compound & space group & functional & bulk modulus K [GPa] \\
\hline
tetragonal Pd5InS & P4/mmm & r2SCAN & 155 \\
rhombohedral BaCu4P2 & R-3m & r2SCAN & 94 \\